Calculated properties

TiLa2CaO6 (R-3) by LC-ωPBE -> unit cell volume (hexagonal axes, Z = 3) 404.3 Å³
C8H18N2O4 (C2/m) by r2SCAN+rVV10 -> unit cell volume 505.0 Å³, number of formula units Z 2, volume per atom 7.890 Å³
Zn7Mg3F20 (Cmmm) by r2SCAN meta-GGA -> unit cell volume 679.2 Å³, number of formula units Z 2, volume per atom 11.32 Å³
CuSr2O2Cl (R-3m) by HSEsol -> unit cell volume (hexagonal axes, 18 atoms) 371.5 Å³